HfN [P6_3/mmc] by GGA-PBEsol -> unit cell volume 47.32 Å³, number of atoms in the cell 4
TaN [P6_3/mmc] by CHGNet 0.3.0 (machine-learned potential) -> unit-cell volume 42.92 Å³, number of atoms in the cell 4, volume per atom 10.73 Å³
Ba2Sc2O5 [Pbam] by r²SCAN -> conventional cell volume 281.5 Å³, number of atoms in the cell 18
LaMnSi [P4/nmm] by GGA-PBEsol -> cell volume 118.3 Å³, number of atoms in the cell 6
Sn2Pb2SSe2Te [Pmmm] by LAK -> volume of the unit cell (8 atoms) 248.8 Å³
Ti2C [Fd-3m] by PET-OMAD-S (machine-learned potential) -> unit-cell volume (48 atoms) 625.0 Å³
NiFe [Pm-3m] by PET-OMat-S (machine-learned potential) -> unit-cell volume (Z = 1) 22.89 Å³
Hf4Co7Ge6 [Im-3m] by GGA-PBEsol -> unit cell volume 463.1 Å³, number of formula units Z 2
Cr2F5 [C2/c] by r2SCAN+rVV10 -> cell volume V (28 atoms) 346.9 Å³
WTcCo2B2 [Pmc21] by r²SCAN -> volume of the unit cell (Z = 2) 118.8 Å³, volume per atom 9.900 Å³
Pb4SSe2Te [P3m1] by GGA-PBE -> volume of the unit cell (8 atoms) 312.0 Å³
ScY2InO6 [R3] by GGA-PBEsol -> unit cell volume (hexagonal axes, 30 atoms) 392.9 Å³
Sc2TlGa5 [Cmmm] by r²SCAN -> volume of the unit cell (Z = 2) 293.0 Å³
SnSi2Ge2 [Cm] by rev-vdW-DF2 -> unit cell volume (20 atoms) 494.4 Å³
Ta3Mn3Ir3Al2Tl [Imm2] by r2SCAN+rVV10+SOC -> unit cell volume 348.0 Å³, number of atoms in the cell 24
TiZrO4 [P21/m] by GGA-PBE -> volume of the conventional unit cell 133.3 Å³, number of formula units Z 2